Computed values

formula & symmetry & method & remark & intrinsic S(600 K) along the σ$_{max}$ axis [μV K⁻¹] & intrinsic S(900 K) along the σ$_{max}$ axis [μV K⁻¹] & intrinsic S at T = 600 K along the principal axis with the second-largest σ [μV K⁻¹] & intrinsic S at T = 900 K along the principal axis with the second-largest σ [μV K⁻¹] & undoped Seebeck coefficient along the third-best conducting direction at 600 K [μV K⁻¹] & undoped Seebeck coefficient along the third-best conducting direction at 900 K [μV K⁻¹] \\
\hline
Sb2OSeS & C2/m & r²SCAN with spin–orbit coupling & The undoped crystal's own electrons and holes change the coefficient by 10 μV/K or more up to 10¹⁸ per cm³ at 900 K, and the second set's often at heavier doping and lower temperature too. Those values hang on the gap, and on giving electrons and holes the same relaxation time. r2SCAN usually makes a gap too narrow. HSE06 gives these bands a gap of 1.57 eV & -831 & -636 & 121 & 82 & 823 & 698 \\